Computed values

CdCsInTe₃ [C2/c] | AM05 | unit-cell volume 3928 Å³ | number of formula units Z 16
HfPtS₄ [P2/m] | PBE+D3(BJ) | unit-cell volume 118.5 Å³ | number of formula units Z 1
GeSe₂ [P6₃/mmc] | vdW-DF3-opt1 | unit cell volume (6 atoms) 129.4 Å³ | volume per atom 21.57 Å³
Fe₃MnTi₂ [P6₃/mmc] | r²SCAN | unit-cell volume 162.2 Å³ | number of atoms in the cell 12 | volume per atom 13.52 Å³
CoO₆Pb₂Sb [Fm3̄m] | PET-OMat-S (machine-learned potential) | unit-cell volume (40 atoms) 521.3 Å³
PbCdSn2Se4 [C2/m] | r²SCAN | volume of the conventional unit cell (Z = 2) 431.7 Å³
willemite-II Si3N4 [I-43d] | MACE-MPA-0 (machine-learned potential) | conventional cell volume (Z = 4) 273.0 Å³
O₄SiZn₂ [I4/mmm] | r²SCAN | unit cell volume 129.0 Å³ | number of atoms in the cell 14
Al₂As₃In₂P [R3m] | r²SCAN | unit cell volume (hexagonal axes) 598.4 Å³ | number of atoms in the cell 24 | volume per atom 24.93 Å³
Ba₄I₃S [P2/c] | PBEsol | volume of the conventional unit cell (16 atoms) 605.0 Å³
Ge₂₂Rh₁₇ [I4̄2d] | r²SCAN | volume of the unit cell 2491 Å³ | number of atoms in the cell 156
PdSr₇Zn [C2/m] | r²SCAN | volume of the unit cell (36 atoms) 1597 Å³
BiF3 [Pnma] | r2SCAN+D4 (remark: doubtful: it relaxed to a cell whose proportions differ from the given one's by over 8%) | volume of the unit cell (Z = 4) 217.3 Å³
Cu₂MnTe₂ [F4̄3m] | r2SCAN+rVV10 | unit cell volume 1713 Å³ | number of atoms in the cell 80
Mn₂NiTa₃ [Cmmm] | r²SCAN | unit cell volume 170.5 Å³ | number of atoms in the cell 12
Al₃GaLi₈Rh₄ [P4̄3m] | PBEsol | volume of the unit cell 211.7 Å³ | number of formula units Z 1